1. BaCdPH (R-3m): r2SCAN meta-GGA nearest neighbours (Cd–H) 1.93 Å, nearest neighbours (Cd–P) 2.66 Å, nearest neighbours (Ba–H) 2.69 Å, nearest neighbours (Ba–P) 3.29 Å
2. ScHf2Pt9 (P4/mmm): r2SCAN meta-GGA nearest neighbours (Hf–Pt) 2.80 Å, nearest neighbours (Pt–Pt) 2.82 Å, nearest neighbours (Sc–Pt) 2.83 Å
3. orthorhombic VCdNaO₄ (Cmcm): r2SCAN meta-GGA nearest neighbours (V–O) 1.71 Å, nearest neighbours (Cd–O) 2.11 Å, nearest neighbours (Na–O) 2.35 Å
4. Y11Al2Ge8 (I4/mmm): r2SCAN meta-GGA nearest neighbours (Al–Al) 2.65 Å, nearest neighbours (Ge–Ge) 2.76 Å, nearest neighbours (Y–Ge) 2.76 Å
5. rhombohedral PuSc₃Rb₄Te₈ (R3̄m): r2SCAN+rVV10 nearest neighbours (Sc–Te) 2.97 Å, nearest neighbours (Pu–Te) 3.11 Å, nearest neighbours (Rb–Te) 3.52 Å
6. monoclinic U₂MgRb₂Te₆ (C2/m): r2SCAN+rVV10 nearest neighbours (Mg–Te) 3.02 Å, nearest neighbours (U–Te) 3.05 Å, nearest neighbours (Rb–Te) 3.63 Å
7. orthorhombic IrSc₃B₇ (Cmcm): r2SCAN meta-GGA nearest neighbours (B–B) 1.75 Å, nearest neighbours (Ir–B) 2.24 Å, nearest neighbours (Sc–B) 2.45 Å
8. Cu2Zn8Al (C2/m): r2SCAN meta-GGA nearest neighbours (Cu–Zn) 2.59 Å, nearest neighbours (Zn–Zn) 2.60 Å, nearest neighbours (Zn–Al) 2.62 Å
9. monoclinic AuCaSr₃ (Cm): r2SCAN meta-GGA nearest neighbours (Ca–Au) 3.08 Å, nearest neighbours (Sr–Au) 3.15 Å, nearest neighbours (Sr–Sr) 3.94 Å
10. tetragonal GaNi₆As (P4/mmm): r2SCAN meta-GGA nearest neighbours (Ni–As) 2.50 Å, nearest neighbours (Ni–Ga) 2.50 Å, nearest neighbours (Ni–Ni) 2.50 Å
11. NiCrF6 (R-3): r2SCAN+U nearest neighbours (Cr–F) 1.83 Å, nearest neighbours (Ni–F) 1.99 Å
12. cubic In₅AuS₈ (F4̄3m): r2SCAN meta-GGA nearest neighbours (Au–S) 2.47 Å, nearest neighbours (In–S) 2.52 Å
13. tetragonal GaAuPd₂ (P4/mmm): r2SCAN meta-GGA nearest neighbours (Pd–Au) 2.77 Å, nearest neighbours (Pd–Ga) 2.77 Å
14. rhombohedral CuNi₂Fe₃P₆O₂₄ (R3): r2SCAN+U nearest neighbours (P–O) 1.52 Å, nearest neighbours (Fe–O) 1.90 Å, nearest neighbours (Cu–O) 1.93 Å, nearest neighbours (Ni–O) 2.10 Å
15. Ba5In2Sn5 (C2/m): r2SCAN meta-GGA nearest neighbours (In–Sn) 2.94 Å, nearest neighbours (Sn–Sn) 3.34 Å, nearest neighbours (Ba–In) 3.43 Å, nearest neighbours (Ba–Sn) 3.52 Å
16. tetragonal AuCsO (I4/mmm): r2SCAN+rVV10 nearest neighbours (Au–O) 2.03 Å, nearest neighbours (Cs–O) 2.99 Å